DFT results

- K3Pm2SmO6 (space group C2/m, No. 12): r2SCAN conventional cell volume 414.7 Å³, number of formula units Z 2, volume per atom 17.28 Å³
- Lu6Al2C (space group Fm-3m, No. 225): r²SCAN+rVV10 volume of the unit cell (Z = 4) 807.5 Å³
- MoW2O9 (space group Cmmm, No. 65): PET-MAD-S 1.6 (machine-learned potential) cell volume V 357.5 Å³, number of atoms in the cell 24
- BaHg3Po4 (space group I-42m, No. 121): r²SCAN+rVV10 unit-cell volume (16 atoms) 577.0 Å³
- KNaSiAs2 (space group C2, No. 5): PBE volume of the conventional unit cell (Z = 4) 558.3 Å³, volume per atom 27.92 Å³
- ZrSiO4 (space group P-42_1m, No. 113): PBE unit cell volume (12 atoms) 125.3 Å³
- Nb3Si2 (space group P4/mbm): HSE06 volume of the conventional unit cell 156.9 Å³, number of atoms in the cell 10
- BaMgAsCl (space group P4/nmm, No. 129): PBEsol cell volume V 230.8 Å³, number of atoms in the cell 8, volume per atom 28.85 Å³